Task: estimate the GGA-PBE result for hexagonal YSbTe<sub>4</sub> (P-6m2, hexagonal).
Answer: unit-cell volume (Z = 1) 204.3 Å³

Q: What does r²SCAN give for La2Au4InGe3 (P-4m2)?
A: The unit-cell volume is 217.4 Å³ and the number of formula units Z is 1.

Q: What does HSEsol give for cubic TaTlBa<sub>2</sub>O<sub>6</sub> (Fm-3m, cubic)?
A: The unit-cell volume (40 atoms) is 579.3 Å³ and the volume per atom is 14.48 Å³.

Task: estimate the r²SCAN result for tetragonal Al<sub>8</sub>Mn<sub>4</sub>U (I4/mmm, tetragonal).
Answer: unit-cell volume 405.1 Å³ and number of formula units Z 2

Task: estimate the GGA-PBE result for Ga2Al2NP3 (Fmm2).
Answer: unit-cell volume 573.6 Å³, number of formula units Z 4 and volume per atom 17.93 Å³

Q: What does r²SCAN give for cubic ZrK<sub>2</sub>Rb<sub>2</sub>Po<sub>4</sub> (P23, cubic)?
A: The unit-cell volume (72 atoms) is 3422 Å³.

Task: estimate the r²SCAN result for tetragonal Sn<sub>2</sub>Mg<sub>2</sub>Li (I4/mmm, tetragonal).
Answer: unit-cell volume (10 atoms) 230.2 Å³ and volume per atom 23.02 Å³

Q: What does GGA-PBEsol give for tetragonal Sn<sub>2</sub>LaKO<sub>6</sub> (P4/mmm, tetragonal)?
A: The unit-cell volume (Z = 1) is 134.0 Å³ and the volume per atom is 13.40 Å³.

Task: estimate the N12 result for cubic AlCuPtRu (F-43m, cubic).
Answer: unit-cell volume (16 atoms) 212.0 Å³ and volume per atom 13.25 Å³

Q: What does PET-OMat-S (machine-learned potential) give for Ga2AlN3 (Imm2)?
A: The unit-cell volume is 136.5 Å³, the number of atoms in the cell is 12 and the volume per atom is 11.37 Å³.

Task: estimate the revPBE result for ottemannite Sn<sub>2</sub>S<sub>3</sub> (remark: it relaxed far from the starting structure).
Answer: unit-cell volume (20 atoms) 769.2 Å³

Task: estimate the GGA-PBEsol result for Nb2MoAl2 (P-1).
Answer: unit-cell volume 80.71 Å³ and number of formula units Z 1

Task: estimate the LDA result for Sn (I4/mmm).
Answer: unit-cell volume 284.2 Å³ and number of atoms in the cell 8

Q: What does PET-OMat-S (machine-learned potential) give for tetragonal CaBa (P4/nmm, tetragonal) (remark: doubtful: it relaxed to a cell whose proportions differ from the given one's by over 8%)?
A: The unit-cell volume is 212.1 Å³, the number of formula units Z is 2 and the volume per atom is 53.01 Å³.

Task: estimate the MACE-MPA-0 (machine-learned potential) result for tetragonal Al<sub>4</sub>Zn<sub>3</sub>Sr<sub>2</sub>Si (P-4m2, tetragonal).
Answer: unit-cell volume (Z = 1) 208.5 Å³

Q: What does HSE give for orthorhombic ZrSc<sub>2</sub>N<sub>2</sub> (Immm, orthorhombic)?
A: The unit-cell volume is 140.5 Å³, the number of atoms in the cell is 10 and the volume per atom is 14.05 Å³.